Computed values

compound	space group	case	method	scalar surface stress ½ Tr f (positive if tensile) [N/m]
Zr2NiP2	P6_3/mmc, no. 194	(10-10) face, outermost layer P (out of Zr2P), subsurface 2 Zr (out of Zr2P) and Ni2P2	r2SCAN	2.6